crystal	symmetry	case	theory	largest displacement of a host atom [Å]
ThRuSi3	I4mm	neutral H interstitial, 25-atom cell	r²SCAN	0.119